DFT results

calcium monoaluminate in P2_1/m, lithium at the calcium position (LiCa) | r2SCAN with HSE06 band edges (remark: further charges may be stable) | zero phonon line (electron capture at charge 0) 5.55 eV | relaxation energy (electron capture at charge 0) 1.27 eV | mean phonon energy (electron capture at charge 0) 72 meV | lower bound on the Huang Rhys factor (electron capture at charge 0) 17.5 | classical barrier to nonradiative capture (electron capture at charge 0) 3.62 eV | emission peak if radiative (electron capture at charge 0) 4.28 eV
rhombohedral dibismuth tritelluride, missing tellurium atom (VTe), Wyckoff 6c, x = 0, y = 0, z = 0.21 | r2SCAN+rVV10 with HSE06 band edges (remark: further charges may be stable) | zero phonon line (electron capture at charge +1) 0.50 eV | relaxation energy (electron capture at charge +1) 0.29 eV | mean phonon energy (electron capture at charge +1) 8 meV | lower bound on the Huang Rhys factor (electron capture at charge +1) 37.8 | classical barrier to nonradiative capture (electron capture at charge +1) 0.04 eV
ScAl7N8 in Cm, Mg on Al's site, site 2a at 0.51 0 0.01 | r2SCAN with HSE06 band edges (remark: further charges may be stable) | zero phonon line (electron capture at charge 0) 4.23 eV | relaxation energy (electron capture at charge 0) 0.60 eV | mean phonon energy (electron capture at charge 0) 71 meV | lower bound on the Huang Rhys factor (electron capture at charge 0) 8.4 | classical barrier to nonradiative capture (electron capture at charge 0) 5.49 eV | emission peak if radiative (electron capture at charge 0) 3.63 eV
β-gallium sesquioxide, tungsten at the gallium position (WGa), crystallographic site 4i, (x, y, z) = (0.34, 0, 0.19) | HSE06 | zero phonon line (electron capture at charge +3) 2.50 eV | relaxation energy (electron capture at charge +3) 1.07 eV | mean phonon energy (electron capture at charge +3) 82 meV | lower bound on the Huang Rhys factor (electron capture at charge +3) 13.0 | classical barrier to nonradiative capture (electron capture at charge +3) 0.48 eV | emission peak if radiative (electron capture at charge +3) 1.43 eV
ZnGaAsS in R3m, oxygen at the arsenic position (OAs) | r2SCAN with HSE06 band edges | zero phonon line (hole capture at charge -1) 1.02 eV | relaxation energy (hole capture at charge -1) 0.76 eV | mean phonon energy (hole capture at charge -1) 22 meV | lower bound on the Huang Rhys factor (hole capture at charge -1) 34.9 | classical barrier to nonradiative capture (hole capture at charge -1) 0.02 eV
La4Al2O9 in P2_1/c, missing oxygen atom (VO), Wyckoff 4e, x = 0.43, y = 0, z = 0.11 | r2SCAN with HSE06 band edges (remark: further charges may be stable) | zero phonon line (hole capture at charge +1) 3.55 eV | relaxation energy (hole capture at charge +1) 0.89 eV | mean phonon energy (hole capture at charge +1) 47 meV | lower bound on the Huang Rhys factor (hole capture at charge +1) 18.9 | classical barrier to nonradiative capture (hole capture at charge +1) 1.99 eV | emission peak if radiative (hole capture at charge +1) 2.66 eV
GaPSeS3 in P1, nitrogen at the sulfur position (NS), site 1a: 0.36 0.86 0.26 | r2SCAN with HSE06 band edges (remark: further charges may be stable) | zero phonon line (electron capture at charge 0) 2.22 eV | relaxation energy (electron capture at charge 0) 0.58 eV | mean phonon energy (electron capture at charge 0) 46 meV | lower bound on the Huang Rhys factor (electron capture at charge 0) 12.5 | classical barrier to nonradiative capture (electron capture at charge 0) 1.15 eV | emission peak if radiative (electron capture at charge 0) 1.64 eV
Sn5(BF4)F9 in P2_1/c, missing fluorine atom (VF), Wyckoff 4e, x = 0.12, y = 0.02, z = 0.5 | r2SCAN+rVV10 with HSE06 band edges (remark: further charges may be stable) | zero phonon line (hole capture at charge 0) 3.03 eV | relaxation energy (hole capture at charge 0) 1.80 eV | mean phonon energy (hole capture at charge 0) 28 meV | classical barrier to nonradiative capture (hole capture at charge 0) 0.21 eV | emission peak if radiative (hole capture at charge 0) 1.23 eV | emission width at 300 K (hole capture at charge 0) 0.75 eV
monoclinic ZrO2 in P21/c, Ag on Zr's site | DD-RSH-CAM | zero phonon line (hole capture at charge -3) 3.24 eV | relaxation energy (hole capture at charge -3) 1.17 eV | mean phonon energy (hole capture at charge -3) 59 meV | lower bound on the Huang Rhys factor (hole capture at charge -3) 19.6 | classical barrier to nonradiative capture (hole capture at charge -3) 0.92 eV | emission peak if radiative (hole capture at charge -3) 2.07 eV
cobalt phosphoselenide in Pbca, missing cobalt atom (VCo) | r2SCAN with HSE06 band edges (remark: further charges may be stable) | zero phonon line (hole capture at charge -1) 0.77 eV | relaxation energy (hole capture at charge -1) 0.06 eV | emission peak if radiative (hole capture at charge -1) 0.71 eV | emission width at 300 K (hole capture at charge -1) 0.13 eV